First-principles data

At the r2SCAN level, the (40-41) surface plane of copper oxide Cu15O8 in R-3m shows a vacuum work function of 5.18 eV.
At the r²SCAN+U level, the lutetium plutonium oxide LuPuO4 in P4/mmm shows a computed minimum direct band gap of 0.52 eV and a computed band gap with SOC of 0.29 eV.
At the r2SCAN level, the lanthanum copper manganese sulfide La4Cu6MnS10 in P-1 shows a net magnetic moment μ of 0.00 μB/atom.
At the r2SCAN level, Y2CO in R-3m shows a formation enthalpy of -1.95 eV per atom.
At the PBEsol level, Sc3Se2S in Cmcm shows a density of states N(E) averaged over approximately EF ± 0.4 eV of 0.655 states/eV per atom, an isotropic shear modulus μ (Hill approximation) of 55.95 GPa, a VRH Young's modulus of 140.4 GPa, a highest phonon frequency at q = 0 for the cell used in the calculation of 294.1 1/cm, an energy relative to the composition-weighted average of ScS and ScSe in their P63/mmc forms of 9.371 meV atom⁻¹ and a Voigt-Reuss-Hill Poisson ratio ν_VRH of 0.255.
According to r2SCAN, Ti4ZnGeN2 in P-6m2 has a mean atoms-in-molecules (AIM) basin volume for Ti of 9.7 Å3, a mean atoms-in-molecules (AIM) basin volume for Zn of 20.6 Å3, a mean atoms-in-molecules (AIM) basin volume for Ge of 20.6 Å3 and a mean atoms-in-molecules (AIM) basin volume for N of 11.4 Å3.
According to r2SCAN, La3ONS2 in C2/m (300 K) has a cubic force at classical thermal amplitudes (% of harmonic) of 15, a Γ_4ph as a percentage of Γ_total for heat-carrying phonons of 7 and a Wigner coherence term as a percentage of total κL of 4.
At the HSE06 level, a zirconium dopant on a hafnium site paired with an indium dopant on a hafnium site in monoclinic hafnium(IV) oxide (remark: the host may rearrange around In_Hf(+1)) shows a complex binding energy for Fermi level at the host's own trapped hole's level (positive means attraction) of -0.03 eV.
At the r2SCAN level, the Ca-Zn-Ga compound CaZnGa in P6_3/mmc shows a mean Bader effective charge QB of Ca of 1.36 e, a mean Bader effective charge QB of Zn of -0.51 e and a mean Bader effective charge QB of Ga of -0.85 e.
At the r²SCAN+rVV10 with HSE06 band edges level, a fluorine dopant on a selenium site in kesterite AgCuZnSnSe4 shows a (1−/1+) charge transition level above the VBM of 0.47 eV and a (1−/1+) charge transition level below the CBM of 0.32 eV.
At the r2SCAN level, Ba2SrAu in Pnna shows a formation enthalpy of -0.44 eV per atom.
At the PET-OMAD-S+D3(BJ) (machine-learned potential) level, an atomically thin sheet of diindium trisulfide in Cm (1-layer-thick film) shows a cleaving energy of 0.53 J/m².
When unstrained SiO2 (quartz, P3121) is measured, the refractive index is 1.542 (single crystal, at 589.3 nm). When unstrained SiO2 (α-quartz, P3121) is measured, the exciton binding energy is 0.6 eV (single crystal, approximate, absorption edge minus first exciton peak). At the HSE06+BSE level, moganite (silicon(IV) oxide) (-0.8% isotropic strain within the (010) plane) shows a binding energy of the first direct exciton of 1.082 eV and a 589 nm refractive index with excitonic contributions included of 1.609.
At the r2SCAN level, the La-Cu-Au compound La3CuAu3 in Imm2 shows a 5d-projected electron count per Au site in the occupied bands of 9.5 and a mean energy of the filled gold 5d states measured from the Fermi level of -5.04 eV.
According to r²SCAN+rVV10, the Au(100)/InGaP2(100) [zincblende (110)] interface, coincidence cell 3 (remark: this method failed a lab check: work of separation) has a work of separation per unit area of 1.53 J/m².
According to HSE06, the dipotassium hexabromoosmate(001) surface in C2/m (thickness t = 17.8 Å) has a computed Eg of 1.32 eV.